orthorhombic HfSb (space group Cmcm); r²SCAN; unit cell volume (24 atoms) 550.3 Å³